In4MgSn4 (space group I4/mmm) by DFT (r2SCAN) → shortest Mg–Sn distance 3.20 Å, shortest In–Sn distance 3.27 Å